DFT results

Crystal	Symmetry	Functional	Formation enthalpy [eV/atom]
orthorhombic MgHg2Se3	Imm2	HSE06 hybrid DFT	-0.68
triclinic CaZn15Si8O32	P1	r2SCANh	-2.34